Simulation summary

Compound & Space group & System & Functional & Remark & Energy of formation [eV/atom] \\
\hline
Ga$_2$Se$_2$Te & I4$_1$md & - & HSE06+D3 & - & -0.59 \\
As$_3$Ge & R$\bar{3}$m & - & r2SCAN+rVV10 & - & 0.03 \\
GeNa$_2$Se$_4$Sn & Pmn2$_1$ & - & r2SCAN+rVV10 & - & -0.74 \\
Hf2Co2SiGe3 & Amm2 & - & DFT (LDA) & doubtful: it includes the strain energy of another functional's geometry & -0.44 \\
CsF$_6$GeK & P312 & - & DFT (r2SCAN) & - & -2.96 \\
CsScCdS3 & Cmcm & - & SOGGA & - & -1.32 \\
PSbSc$_2$ & P6$_3$/mmc & - & DFT (r2SCAN) & - & -1.40 \\
BC$_2$Zr$_6$ & P$\bar{3}$1m & - & rMS-RPBEl & - & -0.55 \\
MnO$_{24}$P$_6$Ti$_4$ & R$\bar{3}$ & - & DFT (r2SCAN) & - & -2.73 \\
Ag$_2$MgPd & P4/mmm & - & DFT (r2SCAN) & - & -0.32 \\
GaIrNiV & I$\bar{4}$m2 & - & DFT (r2SCAN) & - & -0.48 \\
Pt3B & P2221 & - & DFT (r2SCAN) & - & -0.24 \\
magnesium thioindate & P$\bar{4}$2m & - & PET-OMat-S (machine-learned potential) & - & -0.81 \\
Li2TlTaS4 & I-42m & - & DFT (r2SCAN) & - & -1.16 \\
AlAsBi$_4$In$_4$ & R3m & - & PET-MAD-S 1.6+D3(BJ) (machine-learned potential) & - & -0.07 \\
AgAsLiPTh & P3m1 & spin polarisation off & HSEsol & - & -1.00 \\
I$_6$LiTlV & C2 & - & r2SCAN+U+rVV10 & - & -0.64 \\
K2CrO3 & C2/c & - & r2SCAN+U & - & -2.03 \\
pentasilver orthoperiodate & R$\bar{3}$c & - & PBE0 & - & -0.15 \\
Sr3Zr2O7 & Cmcm & - & DFT (r2SCAN) & - & -3.48 \\
defect stannite zinc indium selenide & I$\bar{4}$2m & - & DFT (LDA) & doubtful: it includes the strain energy of another functional's geometry & -0.54 \\
GeIr$_2$S$_3$ & P2$_1$ & - & r2SCAN+rVV10 & - & -0.54 \\
NaCrVF6 & P-31c & - & r2SCAN+U & - & -3.04 \\
BBaNaO$_3$ & C2/m & - & DFT (LDA) & doubtful: it includes the strain energy of another functional's geometry & -2.78 \\